Si2TeSe3 (Cm), holes by r²SCAN with spin–orbit coupling -> Seebeck coefficient at 600 K and a carrier concentration of 1e+18 cm⁻³ 702 μV K⁻¹, Seebeck coefficient at 600 K and a carrier concentration of 1e+19 cm⁻³ 503 μV K⁻¹, Seebeck coefficient at 600 K and a carrier concentration of 1e+20 cm⁻³ 307 μV K⁻¹, Seebeck coefficient at 600 K and a carrier concentration of 1e+21 cm⁻³ 120 μV K⁻¹
copper zirconium selenide Cu2ZrSe3 (C2/m), CB electrons by HSE06 with spin–orbit coupling -> Seebeck coefficient at 600 K and a carrier concentration of 1e+18 cm⁻³ -588 μV K⁻¹, Seebeck coefficient at 600 K and a carrier concentration of 1e+19 cm⁻³ -391 μV K⁻¹, Seebeck coefficient at 600 K and a carrier concentration of 1e+20 cm⁻³ -202 μV K⁻¹, Seebeck coefficient at 600 K and a carrier concentration of 1e+21 cm⁻³ -40 μV K⁻¹
Bi2GeSe4 (R-3m), CB electrons by r²SCAN with spin–orbit coupling (remark: The undoped crystal's own electrons and holes change the coefficient by 10 μV/K or more up to 10¹⁹ per cm³ at 600 K and up to 10¹⁹ at 900 K, and the second set's often at heavier doping and lower temperature too. Those values, of which some even have their sign reversed, hang on the gap, and on giving electrons and holes the same relaxation time. r2SCAN usually makes a gap too narrow. HSE06 gives these bands a gap of 0.33 eV) -> Seebeck coefficient at 600 K and a carrier concentration of 1e+18 cm⁻³ -61 μV K⁻¹, Seebeck coefficient at 600 K and a carrier concentration of 1e+19 cm⁻³ -196 μV K⁻¹, Seebeck coefficient at 600 K and a carrier concentration of 1e+20 cm⁻³ -99 μV K⁻¹
Mg2O14Sb3Y3 (R-3m), free holes by r²SCAN with spin–orbit coupling -> Seebeck coefficient at 600 K and a carrier concentration of 1e+18 cm⁻³ 799 μV K⁻¹, Seebeck coefficient at 600 K and a carrier concentration of 1e+19 cm⁻³ 600 μV K⁻¹, Seebeck coefficient at 600 K and a carrier concentration of 1e+20 cm⁻³ 402 μV K⁻¹, Seebeck coefficient at 600 K and a carrier concentration of 1e+21 cm⁻³ 204 μV K⁻¹
C6H4CuN5 (P-1), electrons by r²SCAN with spin–orbit coupling (remark: The electrons are so heavy that they may hop rather than move in bands, which the calculation assumes) -> Seebeck coefficient at 600 K and a carrier concentration of 1e+18 cm⁻³ -769 μV K⁻¹, Seebeck coefficient at 600 K and a carrier concentration of 1e+19 cm⁻³ -571 μV K⁻¹, Seebeck coefficient at 600 K and a carrier concentration of 1e+20 cm⁻³ -372 μV K⁻¹, Seebeck coefficient at 600 K and a carrier concentration of 1e+21 cm⁻³ -173 μV K⁻¹
barium platinum hydride Ba2PtH6 (Cmce), CB electrons by r²SCAN with spin–orbit coupling -> Seebeck coefficient at 600 K and a carrier concentration of 1e+18 cm⁻³ -640 μV K⁻¹, Seebeck coefficient at 600 K and a carrier concentration of 1e+19 cm⁻³ -442 μV K⁻¹, Seebeck coefficient at 600 K and a carrier concentration of 1e+20 cm⁻³ -252 μV K⁻¹, Seebeck coefficient at 600 K and a carrier concentration of 1e+21 cm⁻³ -104 μV K⁻¹
lanthanum chromium oxide La2CrO6 (C2/c), CB electrons by HSE06 with spin–orbit coupling (remark: The electrons are so heavy that they may hop rather than move in bands, which the calculation assumes) -> Seebeck coefficient at 600 K and a carrier concentration of 1e+18 cm⁻³ -838 μV K⁻¹, Seebeck coefficient at 600 K and a carrier concentration of 1e+19 cm⁻³ -639 μV K⁻¹, Seebeck coefficient at 600 K and a carrier concentration of 1e+20 cm⁻³ -442 μV K⁻¹, Seebeck coefficient at 600 K and a carrier concentration of 1e+21 cm⁻³ -248 μV K⁻¹
PrOI (praseodymium oxyiodide) (P4/nmm), CB electrons by r²SCAN with spin–orbit coupling -> Seebeck coefficient at 600 K and a carrier concentration of 1e+18 cm⁻³ -730 μV K⁻¹, Seebeck coefficient at 600 K and a carrier concentration of 1e+19 cm⁻³ -532 μV K⁻¹, Seebeck coefficient at 600 K and a carrier concentration of 1e+20 cm⁻³ -335 μV K⁻¹, Seebeck coefficient at 600 K and a carrier concentration of 1e+21 cm⁻³ -150 μV K⁻¹